Calculated properties

Ga2Mn3O8 (#12) (start: r²SCAN) was studied in spin-polarised G0W0 from r2SCAN (with PBEsol+U's spin-orbit coupling added), where its r2SCAN+G0W0 band gap with SOC equals 2.69 eV, its conduction band edge spin splitting (r2SCAN+G0W0 with SOC) equals 0.00 eV and its spin-orbit-corrected offset of the lowest empty d level above EC in single-shot GW starting from r2SCAN equals 0.00 eV.